According to Boltzmann equation in r2SCAN, orthorhombic Y₇In₃N₂ in Cmmm (remark: without scattering by electrons; metallic, and in good metals electrons carry most of the heat; the lattice part leaves out scattering by electrons, so may be too high) has a ratio of the largest to the smallest principal lattice thermal conductivity at room temperature calculated with r2SCAN of 2.64, a κ_lat along the lowest-conductivity axis (T = 300 K, r²SCAN) of 2.31 W/(m·K) and an isotropic average of the lattice thermal conductivity tensor at room temperature (Boltzmann transport, r2SCAN meta-GGA) of 4.82 W/(m·K).